Simulation summary

rhombohedral HfS<sub>2</sub> [R-3m, rhombohedral], interstitial Li (Li<sub>i</sub>) / DFT-HSE06 / (+/0) thermodynamic transition level above the valence band edge: 1.76 eV / (+/0) thermodynamic transition level below the conduction band edge: 0.02 eV